Computed values

According to DFT (PBE), PbSnHfTiO6 (F-43m, No. 216) has a cell volume V (Z = 4) of 528.9 Å³. At the DFT (PBEsol) level, YMn2Al3 (P6/mmm, No. 191) shows a cell volume (18 atoms) of 302.2 Å³.